Calculations on Ba2YSe3 in P-3m1, trigonal with r²SCAN+rVV10 yield a bulk modulus K of 54 GPa. Calculations on NaFe(PO4)F in C2/c with r²SCAN+U shifted to the HSE06 gap yield a direct absorption onset at α = 1 μm⁻¹ of 3.80 eV, a calculated absorption edge offset above Eg of 0.13 eV, a direct absorption onset at α = 10 μm⁻¹ of 4.04 eV, an α_direct at λ = 589 nm of 0.00 per μm and a theoretical maximum power conversion efficiency of a 0.5 μm thick solar cell from direct absorption of 0.3 %. Calculations on CdAlInO4 in Imma with PBEsol yield a mean clamped-ion dielectric constant of 4.471 and a static refractive index n(0) averaged over directions of 2.115. With r²SCAN, we obtain for the neutral boron vacancy in manganese tetraboride in Pnnm, orthorhombic (site 4g at 0.23 0.68 0, B-rich) a formation energy without structural relaxation of 1.75 eV and a net magnetic moment change Δμ of 0.3 μB.